Computed values

compound, symmetry, case, method, remark, result
monoclinic GeH3SCl3, Cm, -, r2SCAN+rVV10, -, theoretical VBM–CBM gap 2.29 eV
"glassy Se-Te-Ge (33 at.% Te and 17 at.% Ge, balance Se)", -, -, r2SCAN+rVV10, a learned potential made the glass, mass per unit volume 4.79 g/cc
Cd4ZnO5, I4, electrons, r2SCAN + spin-orbit coupling, "The undoped crystal's own electrons and holes change the coefficient by 10 μV/K or more up to 10¹⁸ per cm³ at 300 K, up to 10¹⁹ at 600 K and up to 10¹⁹ at 900 K, and the second set's often at heavier doping and lower temperature too. Those values hang on the gap, and on giving electrons and holes the same relaxation time. r2SCAN usually makes a gap too narrow. HSE06 gives these bands a gap of 1.05 eV", maximum S²σ/τ at room temperature 1.6 ×10¹⁰ W/(m K² s); maximum S²σ/τ at 600 K 4.0 ×10¹⁰ W/(m K² s); maximum S²σ/τ at 900 K 6.8 ×10¹⁰ W/(m K² s)
monoclinic RbAuBr2Cl, C2/m, -, r2SCAN+rVV10, -, E_f -1.06 eV per atom
BaSrAuI, R3m, -, r2SCAN+rVV10, -, energy above hull (E_hull) 35 meV/atom; cohesive energy per atom 3.53 eV per atom; theoretical density 5.91 g/cc; energy of formation including the spin-orbit interaction -1.162 eV per atom
Cd2Pd3O8, C2/m, -, r2SCAN+U, -, "r2SCAN+U phonon thermal conductivity in the a direction at room temperature from Boltzmann transport theory 9.35 W m⁻¹ K⁻¹; lattice thermal conductivity along the b axis at room temperature (BTE, r2SCAN+U) 14.15 W m⁻¹ K⁻¹; κph ∥ c (300 K, BTE, r2SCAN with Hubbard U) 14.09 W m⁻¹ K⁻¹; largest principal value of the r2SCAN+U BTE lattice thermal conductivity tensor at room temperature 14.15 W m⁻¹ K⁻¹; r2SCAN+U BTE phonon MFP at 50% thermal conductivity accumulation at room temperature 73.9 nm; average κL at room temperature without isotope scattering (r2SCAN+U, phonon BTE) 12.48 W m⁻¹ K⁻¹"
monoclinic Mg2W3O8, Cm, -, r2SCAN, -, net magnetic moment μ 0.00 μ_B/atom
orthorhombic LaScPd4, Cmcm, -, r2SCAN, -, ⟨ε2^inter⟩ (800–2500 nm) 31